Simulation summary

Within r2SCAN meta-GGA, the 119Sn Mössbauer spectrum of ZrRhCuSn (F-43m) is found to have an isomeric shift of Sn referred to CaSnO3 or SnO2 of 1.26 mm/s and a QS(Sn) of 0.00 mm/s.